{"compound": "rhombohedral Fe8VZr3", "space_group": "R3m", "method": "r2SCAN", "average net Bader charge per Zr atom [e]": 1.36, "average net Bader charge per V atom [e]": 0.73, "average net Bader charge per Fe atom [e]": -0.60}
{"compound": "monoclinic Ti6Ba2O11N2", "space_group": "C2/m", "method": "r2SCAN shifted to the HSE06 gap", "optical absorption edge at 1 μm⁻¹ (direct transitions only) [eV]": 2.93, "computed absorption onset relative to the band gap [eV]": 0.02, "optical absorption edge at 10 μm⁻¹ (direct transitions only) [eV]": 3.65, "direct absorption coefficient at 589 nm [per μm]": 0.00, "limiting efficiency of a 0.5-micrometre-thick solar cell based on the direct absorption spectrum [%]": 5.3}